First-principles data

Within r2SCAN meta-GGA, the (0001) surface plane of Ga2Ho (#191) (terminated by 2 Ga, with Ho beneath) is found to have an electron work function of 4.32 eV. Within r2SCAN+U, MnCa2SbO6 (#2) is found to have a √⟨u_a²⟩ of Ca at 298 K of 0.081 Å, an rms displacement of Ca along the b axis at 298 K of 0.079 Å, a root-mean-square displacement of calcium along the c axis at 298 K of 0.082 Å, a √⟨u_a²⟩ of Mn at 298 K of 0.067 Å, an rms displacement of Mn along the b axis at 298 K of 0.067 Å and a root-mean-square displacement of manganese along the c axis at 298 K of 0.054 Å.